First-principles data

Q: What does r²SCAN give for Ga3V4Ta4Ge (P2/m, No. 10)?
A: The cell volume V (Z = 1) is 180.9 Å³.

Q: What does PET-OMAD-S (machine-learned potential) give for calcium diiodide (Pnnm, No. 58)?
A: The volume of the conventional unit cell (Z = 2) is 238.0 Å³.

Task: estimate the PBEsol result for L21 GaMnNi2.
Answer: cell volume (Z = 4) 187.8 Å³

Task: estimate the PBEsol result for Sr3BaAsGe3 (Pmm2, No. 25).
Answer: conventional cell volume 229.2 Å³, number of formula units Z 1 and volume per atom 28.65 Å³

Task: estimate the MACE-MPA-0 (machine-learned potential) result for Ba2CaMgCd2Sb2As2 (Cm).
Answer: unit cell volume 603.6 Å³ and number of formula units Z 2

Task: estimate the r²SCAN+D3(BJ)-ATM+SOC result for AlSrBaGe (Amm2, No. 38).
Answer: cell volume 263.9 Å³ and number of atoms in the cell 8

Q: What does WC give for cubic perovskite yttrium monoaluminate (Pm-3m, No. 221)?
A: The unit cell volume is 49.94 Å³ and the number of atoms in the cell is 5.

Q: What does HSE06+D3 give for Zn2MgAs2 (P-3m1, No. 164)?
A: The cell volume (Z = 1) is 90.90 Å³.